Computed values

With r2SCAN, we obtain for Cu₃AuAg (space group #15) (remark: doubtful) an energy of mixing from Au4Ag and Cu4Ag in the Immm structure of -2.690 meV/atom.